Simulation summary

formula  symmetry  functional  result
monoclinic BaCO3  -  r2SCAN meta-GGA  rms displacement along one axis at 298 K (Ba) 0.101 Å; rms displacement along one axis at 298 K (C) 0.104 Å; rms displacement along one axis at 298 K (O) 0.130 Å
monoclinic MoY2O6  -  r2SCAN meta-GGA  rms displacement along one axis at 298 K (Y) 0.070 Å; rms displacement along one axis at 298 K (Mo) 0.066 Å; rms displacement along one axis at 298 K (O) 0.086 Å
InP4N7  Pmn2_1  r2SCAN meta-GGA  rms displacement along one axis at 298 K (In) 0.127 Å; rms displacement along one axis at 298 K (P) 0.054 Å; rms displacement along one axis at 298 K (N) 0.072 Å
SrLaCuTe2S  Cmcm  r2SCAN+rVV10  rms displacement along one axis at 298 K (Sr) 0.113 Å; rms displacement along one axis at 298 K (La) 0.092 Å; rms displacement along one axis at 298 K (Cu) 0.203 Å; rms displacement along one axis at 298 K (Te) 0.097 Å; rms displacement along one axis at 298 K (S) 0.097 Å